DFT results

| formula | symmetry | theory | result |
|---|---|---|---|
| Pd$_6$PtFe | Cmcm, orthorhombic | PET-OMat-S (machine-learned potential) | unit cell volume (32 atoms) 479.7 Å³; volume per atom 14.99 Å³ |
| Sn$_2$Cu$_4$Sc$_3$Si$_2$ | Immm, orthorhombic | r2SCAN | unit cell volume (22 atoms) 369.2 Å³ |
| W$_2$Ta | Fmmm, orthorhombic | PBEsol | unit cell volume 194.6 Å³; number of formula units Z 4; volume per atom 16.22 Å³ |
| In$_6$AgNiPd$_4$ | I4/mmm, tetragonal | PBEsol | unit cell volume 411.1 Å³; number of atoms in the cell 24 |
| ZnNa$_2$Br$_4$ | Cmmm, orthorhombic | r2SCAN | unit cell volume (Z = 2) 388.7 Å³; volume per atom 27.77 Å³ |
| Ti$_2$Cd$_3$O$_7$ | Cmc2$_1$, orthorhombic | HSE06 | unit cell volume 558.7 Å³; number of formula units Z 4; volume per atom 11.64 Å³ |
| GaAlAg$_2$Se$_4$ | Pc, monoclinic | r2SCAN | unit cell volume 397.2 Å³; number of formula units Z 2 |
| SnPd$_3$P$_{16}$F$_{48}$ | R3m, rhombohedral | r2SCAN+rVV10 | unit cell volume (hexagonal axes, Z = 6) 7034 Å³ |
| Cd$_{11}$Pd$_6$Ca$_2$ | R-3m, rhombohedral | r2SCAN | unit cell volume (hexagonal axes, 57 atoms) 1154 Å³ |
| AuRuO$_3$ | Pmmm, orthorhombic | HSE06 | unit cell volume (5 atoms) 58.74 Å³ |
| Pt$_2$Mg$_4$La | P4$_2$/mnm, tetragonal | r2SCAN | unit cell volume (Z = 2) 292.7 Å³ |
| AgCuAl2Se4 | I-42m | r2SCAN+D4 | unit cell volume (16 atoms) 364.1 Å³; volume per atom 22.76 Å³ |
| CdZnTe2 | P3m1 | PBEsol | unit cell volume 123.8 Å³; number of atoms in the cell 4 |
| BaBeH2F2 | Pnma | r2SCAN | unit cell volume 319.7 Å³; number of formula units Z 4; volume per atom 13.32 Å³ |
| anti-PbCl2-type Rb$_2$Te | - | SCAN+rVV10 | unit cell volume (Z = 4) 543.7 Å³ |
| IrW$_2$Ta$_2$ | I4/mmm, tetragonal | HSE06 | unit cell volume 163.3 Å³; number of atoms in the cell 10; volume per atom 16.33 Å³ |
| RuZr$_5$ | C2/m, monoclinic | r2SCAN | unit cell volume 254.7 Å³; number of atoms in the cell 12; volume per atom 21.22 Å³ |
| zinc-blende CuBr | - | r2SCAN | unit cell volume (Z = 4) 181.2 Å³ |
| A15 SnNb$_3$ | Pm-3n, cubic | HSE12 | unit cell volume 147.1 Å³; number of atoms in the cell 8 |
| Mn2AsBr | P3m1 | LDA | unit cell volume 83.36 Å³; number of atoms in the cell 4 |
| Al2O3 | Cm | HSE06 | unit cell volume (90 atoms) 892.8 Å³ |
| FrAuS | Cmcm | r2SCAN+D3(BJ)-ATM | unit cell volume 459.2 Å³; number of formula units Z 4 |
| Cd$_2$GeO$_4$ | Pna2$_1$, orthorhombic | r2SCAN | unit cell volume 367.6 Å³; number of atoms in the cell 28 |
| Ni$_3$PtFe | Imm2, orthorhombic | EAM (force field) | unit cell volume (Z = 2) 114.5 Å³ |
| Mo$_2$TaZr | Fm-3m, cubic | SCAN | unit cell volume (Z = 4) 276.7 Å³ |
| ZrSi$_5$N$_8$ | F-43m, cubic | PET-OMAD-S (machine-learned potential) | unit cell volume 517.1 Å³; number of formula units Z 4 |
| Sn$_3$In | Fm-3m, cubic | PET-MAD-S 1.6 (machine-learned potential) | unit cell volume (16 atoms) 424.9 Å³; volume per atom 26.56 Å³ |
| Pt$_3$Hf$_2$ | I4/mmm, tetragonal | r2SCAN | unit cell volume (Z = 2) 176.2 Å³ |
| Al$_2$FeSi | P6$_3$/mmc, hexagonal | HSE06 | unit cell volume (8 atoms) 103.4 Å³ |
| potassium tetrachlorozincate | Pnma, No. 62 | r2SCAN+rVV10 | unit cell volume 768.3 Å³; number of formula units Z 4 |
| L21 InAu$_2$Hf | - | PBEsol | unit cell volume (16 atoms) 300.0 Å³; volume per atom 18.75 Å³ |
| V$_2$TiCN$_2$ | P-3m1, trigonal | HSEsol | unit cell volume (Z = 1) 51.96 Å³ |